Ba2CaTe2 (space group P4/mbm)
functional: r²SCAN+rVV10
L*: 50
a* value: 12
colour coordinate b*: -1
colour coordinate C* (CIELAB): 12

Pt9ZnGa2 (space group P4/mmm)
functional: DFT (r2SCAN)
L*: 84
a* value: -5
colour coordinate b*: -1
colour coordinate C* (CIELAB): 5

Cu2AgZn6 (space group C2/m)
functional: DFT (r2SCAN)
L*: 85
a* value: 0.00
colour coordinate b*: -1
colour coordinate C* (CIELAB): 1

Ca6MgIn5 (space group Cmmm)
functional: DFT (r2SCAN)
L*: 80
a* value: 0.00
colour coordinate b*: -4
colour coordinate C* (CIELAB): 4

ScMgIrZn (space group F-43m)
functional: DFT (r2SCAN)
L*: 69
a* value: 10
colour coordinate b*: -7
colour coordinate C* (CIELAB): 12

Cu3Co4O12 (space group Im-3)
functional: r²SCAN+U
L*: 65
a* value: -1
colour coordinate b*: 1
colour coordinate C* (CIELAB): 1

Ni2CuZn5 (space group I4/mmm)
functional: DFT (r2SCAN)
L*: 72
a* value: 0.00
colour coordinate b*: -12
colour coordinate C* (CIELAB): 12

SrIr2Al10 (space group Cmcm)
functional: DFT (r2SCAN)
L*: 83
a* value: -1
colour coordinate b*: -1
colour coordinate C* (CIELAB): 1

SrCoNi (space group Imma)
functional: DFT (r2SCAN)
L*: 79
a* value: 0.00
colour coordinate b*: 6
colour coordinate C* (CIELAB): 6

PdCuGa6 (space group C2/m)
functional: DFT (r2SCAN)
L*: 87
a* value: 0.00
colour coordinate b*: -2
colour coordinate C* (CIELAB): 2

Y6BiP2Se3 (space group C2/m)
functional: r²SCAN+rVV10
L*: 55
a* value: 0.00
colour coordinate b*: -8
colour coordinate C* (CIELAB): 8

YScGeSe (space group R3m)
functional: DFT (r2SCAN)
L*: 67
a* value: 4
colour coordinate b*: 1
colour coordinate C* (CIELAB): 4